Experimentally, Sb2Te3 (R-3m) has a heat capacity of 128.7 J/(mol K) (298.15 K). According to r2SCAN+rVV10, Sb2Te3 in P-3m1 has a heat capacity C_v at 50 K of 74.5 J/(mol K), a heat capacity C_v at 100 K of 107.5 J/(mol K), a heat capacity C_v at 200 K of 120.0 J/(mol K), a heat capacity C_v at 298 K of 122.5 J/(mol K), a heat capacity C_v at 600 K of 124.0 J/(mol K) and a heat capacity C_v at 1000 K of 124.5 J/(mol K).
At the r2SCAN+rVV10 level, La6Ru2PdBr3 in C2/m shows a hull distance of 0.0 meV per atom, a cohesive energy of 5.09 eV atom⁻¹, a Fermi-level density of states of 0.37 per eV per atom, a Sommerfeld parameter γ from the bare DOS at E_F of 10.4 mJ/(mol K²) and a mass per unit volume of 6.52 g/cm³.